Sc$_2$WO$_6$ [P4$_2$/mnm]; DD-r²SCANH with spin-orbit coupling; energy by which the lowest direct gap exceeds the band gap with the DD-r2SCANH functional: 0.00 eV
β-B2O3 [Cmc21]; DD-r²SCANH; energy by which the lowest direct gap exceeds the band gap with the DD-r2SCANH functional: 0.23 eV
Zn$_5$SeS$_4$ [I$\bar{4}$m2]; DD-r²SCANH with spin-orbit coupling; energy by which the lowest direct gap exceeds the band gap with the DD-r2SCANH functional: 0.00 eV
BeGa$_2$S$_4$ [I$\bar{4}$]; DD-r²SCANH with spin-orbit coupling; energy by which the lowest direct gap exceeds the band gap with the DD-r2SCANH functional: 0.00 eV